Calculated properties

r2SCAN meta-GGA predicts that CsSc2S3 (cesium scandium sulfide) (P-3m1, No. 164) has a volume of the conventional unit cell of 137.4 Å³ and a number of formula units Z of 1.

PET-OMat-S (machine-learned potential) predicts that Sn3Si3P8 (P-6, No. 174) has a volume of the conventional unit cell of 357.9 Å³, a number of formula units Z of 1 and a volume per atom of 25.57 Å³.

DFT (PBE) predicts that La2LuAl3O9 (Cmmm) has a volume of the conventional unit cell of 319.7 Å³ and a number of atoms in the cell of 30.

MACE-MPA-0+D3(BJ) (machine-learned potential) gives SiS2 (P42/nmc, No. 137) a volume of the conventional unit cell of 122.1 Å³, a number of formula units Z of 2 and a volume per atom of 20.35 Å³.

DFT (PBEsol) gives Mo3NbCN2 (Imm2, No. 44) a volume of the conventional unit cell (14 atoms) of 155.0 Å³.

DFT (PBE) predicts that cubic LaCoO3 (Pm-3m, No. 221) has a volume of the conventional unit cell (Z = 1) of 56.39 Å³.

DFT-LDA gives NbCo intermetallic (Pm-3m, No. 221) (remark: doubtful) a volume of the conventional unit cell of 26.90 Å³ and a number of formula units Z of 1.

DFT (PBE) gives TaAs (tantalum arsenide) (I41md, No. 109) a volume of the conventional unit cell (Z = 4) of 141.1 Å³ and a volume per atom of 17.63 Å³.

PET-OMat-S (machine-learned potential) gives Y3PtZn3Si2 (yttrium platinum zinc silicide) (P-62m, No. 189) a volume of the conventional unit cell (Z = 1) of 174.8 Å³.

DFT-LDA gives NiSb (nickel antimonide) (F-43m, No. 216) a volume of the conventional unit cell (8 atoms) of 170.7 Å³.

BLYP predicts that YNiCuSi2 (yttrium nickel copper silicide) (I-4m2, No. 119) has a volume of the conventional unit cell of 161.7 Å³ and a number of atoms in the cell of 10.

SevenNet-0 (machine-learned potential) predicts that ZrPtPdZn intermetallic (F-43m, No. 216) has a volume of the conventional unit cell of 270.1 Å³, a number of atoms in the cell of 16 and a volume per atom of 16.88 Å³.

r2SCAN meta-GGA predicts that Au2As3 (C2/m) has a volume of the conventional unit cell (Z = 4) of 449.9 Å³ and a volume per atom of 22.49 Å³.

r2SCAN meta-GGA predicts that zinc-blende MgSe has a volume of the conventional unit cell of 209.4 Å³, a number of atoms in the cell of 8 and a volume per atom of 26.18 Å³.

MEAM (force field) predicts that Pd2Ni3 intermetallic (I4/mmm, No. 139) has a volume of the conventional unit cell of 125.8 Å³ and a number of formula units Z of 2.

PET-OMAD-S (machine-learned potential) gives Mg6BiAs3 (magnesium bismuth arsenide) (Cm, No. 8) a volume of the conventional unit cell (Z = 2) of 456.8 Å³.

PET-OMAD-S (machine-learned potential) gives Cs2KInBr3Cl (Pm) a volume of the conventional unit cell of 312.0 Å³ and a number of formula units Z of 1.

HSE06 hybrid DFT gives Ag2In3 (P-3m1) a volume of the conventional unit cell (Z = 1) of 116.1 Å³ and a volume per atom of 23.22 Å³.

PBE+D3(BJ) gives NbMoS3Se (P3m1) a volume of the conventional unit cell (12 atoms) of 222.0 Å³.

r2SCAN+rVV10 predicts that OsSi2 (osmium silicide) (P4/mmm, No. 123) has a volume of the conventional unit cell of 43.59 Å³ and a number of atoms in the cell of 3.

HSE12s+SOC gives YScAg2Ge2 (P3m1) a volume of the conventional unit cell (Z = 1) of 120.0 Å³.

r2SCAN meta-GGA gives SrLiSb (strontium lithium antimonide) (P63/mmc, No. 194) a volume of the conventional unit cell (Z = 2) of 169.2 Å³.

PBE0 predicts that LiCaAlF6 (LiCAF) has a volume of the conventional unit cell of 211.1 Å³ and a number of formula units Z of 2.

DFT (PBE) predicts that Sr2Pt2In intermetallic (C2/c, No. 15) has a volume of the conventional unit cell (Z = 4) of 515.0 Å³ and a volume per atom of 25.75 Å³.

DFT (PBEsol) gives scheelite ThGeO4 a volume of the conventional unit cell (24 atoms) of 302.6 Å³.

r2SCAN meta-GGA gives CuSnF7 (copper tin fluoride) (I4mm, No. 107) a volume of the conventional unit cell of 229.7 Å³ and a number of formula units Z of 2.

PBE+D4 predicts that AgAl4 (I4/mmm) has a volume of the conventional unit cell (10 atoms) of 160.2 Å³.

r2SCAN meta-GGA predicts that TaRuP (tantalum ruthenium phosphide) (F-43m, No. 216) has a volume of the conventional unit cell of 197.2 Å³, a number of formula units Z of 4 and a volume per atom of 16.43 Å³.

HSE06 hybrid DFT predicts that MgRu2O6 (P42/mnm) has a volume of the conventional unit cell (Z = 2) of 189.2 Å³.

r2SCAN meta-GGA gives CsCuCoF6 (cesium copper cobalt fluoride) (C2/c, No. 15) a volume of the conventional unit cell (36 atoms) of 546.8 Å³.

r2SCAN meta-GGA gives rhombohedral Ni3Se2 (R32, No. 155) a volume of the conventional unit cell (hexagonal axes, 15 atoms) of 223.2 Å³ and a volume per atom of 14.88 Å³.

r2SCAN meta-GGA predicts that ZrNbGa intermetallic (P63/mmc, No. 194) has a volume of the conventional unit cell of 109.9 Å³ and a number of formula units Z of 2.